Computed values

DFT (PBE) gives Si6C5Ge in Cm, no. 8 a unit cell volume of 286.3 Å³, a number of formula units Z of 2 and a volume per atom of 11.93 Å³.
rev-vdW-DF2 predicts that InLaO in P4/nmm, no. 129 has a unit cell volume (6 atoms) of 141.2 Å³.
DFT (PBEsol) predicts that Ta3NbHf2C6 in P3m1 has a unit cell volume of 136.0 Å³ and a number of formula units Z of 1.
DFT (PBEsol) gives Mn2TbSi2 in I4/mmm, no. 139 (remark: not the ground state) a unit cell volume (10 atoms) of 150.3 Å³ and a volume per atom of 15.03 Å³.